DFT results

Ti₂RuCuP₂ (space group P4̄m2) / r²SCAN+rVV10 / calculated density: 6.63 g/cm^3 / energy relative to the most stable decomposition products: 134 meV/atom / E_coh: 5.50 eV per atom / electronic DOS g(EF): 0.73 per eV per atom
alpha-molybdenum(IV) telluride / r²SCAN+rVV10 / calculated density: 7.57 g/cm^3 / energy relative to the most stable decomposition products: -79 meV/atom / E_coh: 3.98 eV per atom; vs lab value: density = 7.7 g/cm³ (hexagonal, 298 K), cohesive energy = 4.05 eV per atom (heats of formation)
germanium(IV) selenide, two-dimensional (2D) nanosheet, double layer, interlayer rotation 180°, Se–Se eclipsed across the interface / r²SCAN+D3(BJ) / E_vac − E_VBM: 5.86 eV
Zr₂Ir₂Sn (space group Immm) / r2SCAN meta-GGA / atomic volume: 19.2 Å³/atom